{"formula": "rhombohedral PdHg6 intermetallic", "sg": "R-3m, #166", "case": "constrained to the PdAu6 lattice", "xc": "GGA-PBEsol", "DOS near EF (about ±0.2 eV) [states/eV per atom]": 0.344}
{"formula": "monoclinic Ta3Nb4W2 intermetallic", "sg": "C2/m, #12", "xc": "r²SCAN", "real part of the relative permittivity at 633 nm": -0.78, "imaginary permittivity ε″ at 633 nm": 19}
{"formula": "rhombohedral NpPo", "sg": "R-3m, #166", "xc": "r2SCAN+rVV10", "number of electrons in occupied 6d states per Np atom": 2.3, "DOS-weighted average of E − EF over occupied Np 6d states [eV]": -3.07, "number of electrons in occupied 5f states per Np atom": 4.3, "DOS-weighted average of E − EF over occupied Np 5f states [eV]": -1.43, "number of electrons in occupied 6p states per Po atom": 4.2, "DOS-weighted average of E − EF over occupied Po 6p states [eV]": -3.95}
{"formula": "hexagonal ZrCu4Al intermetallic", "sg": "P6/mmm, #191", "xc": "r²SCAN", "mean atoms-in-molecules (AIM) basin volume for Zr [Å^3]": 14.2, "mean atoms-in-molecules (AIM) basin volume for Cu [Å^3]": 15.1, "mean atoms-in-molecules (AIM) basin volume for Al [Å^3]": 10.3}
{"formula": "monoclinic CsSb2F7", "sg": "C2/c, #15", "xc": "r²SCAN", "bulk-to-shear modulus ratio": 2.32, "longitudinal wave velocity [km s⁻¹]": 2.27, "shear-wave speed cs [km s⁻¹]": 1.19, "average sound speed v_avg [km s⁻¹]": 1.33, "T_Debye [K]": 149, "amorphous limit of the lattice thermal conductivity [W m-1 K-1]": 0.37}
{"formula": "amorphous Sb17Sn5Se78", "xc": "r2SCAN+rVV10", "remark": "a learned potential made the glass; this method failed its lab check; its conductivities tend to be low", "κAF at 600 K [W m-1 K-1]": 0.140}
{"formula": "triclinic PdB2S4O16", "sg": "P-1, #2", "xc": "r2SCAN+rVV10", "stiffness coefficient c45 [GPa]": -3.4, "stiffness coefficient c46 [GPa]": 13.4, "stiffness coefficient c56 [GPa]": -3.1}
{"formula": "monoclinic GdCrOSe2", "sg": "C2/m, #12", "xc": "r²SCAN", "stiffness coefficient c44 [GPa]": 61.1, "stiffness coefficient c55 [GPa]": 41.5, "stiffness coefficient c66 [GPa]": 68.0, "stiffness coefficient c15 [GPa]": -1.4, "stiffness coefficient c25 [GPa]": -8.5, "stiffness coefficient c35 [GPa]": 7.2}
{"formula": "CoNi", "sg": "R-3m", "xc": "PBEsol+DMFT at 600 K with a fixed double counting, paramagnetic", "energy gap from paramagnetic DMFT [eV]": 0.0, "effective mass enhancement from dynamical mean-field theory": 2.18, "Sommerfeld parameter γ per f.u. in dynamical mean-field theory (DMFT) [mJ/(mol K²)]": 32.2, "max. local √⟨m_z²⟩ (DMFT) [μB]": 1.65, "largest persistent on-site moment along one axis in the paramagnetic DMFT solution [μB]": 0.89}
{"formula": "hexagonal Zr6SiSb2(10-10)", "sg": "P-62m, #189", "case": "d_slab = 19.5 Å", "xc": "GGA-PBEsol", "DOS near EF (about ±0.2 eV) [states/eV per atom]": 0.656}
{"formula": "Hf2TiNiRh2Al3", "sg": "Amm2", "xc": "r²SCAN", "Bader partial charge averaged over Hf sites [e]": 1.55, "Bader partial charge averaged over Ti sites [e]": 1.42, "Bader partial charge averaged over Ni sites [e]": -3.04, "Bader partial charge averaged over Rh sites [e]": -2.54, "Bader partial charge averaged over Al sites [e]": 1.20}
{"formula": "orthorhombic zirconium phosphide (ZrP2)", "sg": "Pnma, #62", "case": "holes", "xc": "HSE06 + spin-orbit coupling", "Seebeck coefficient at 300 K and a carrier concentration of 1e+21 cm⁻³ [uV/K]": -1}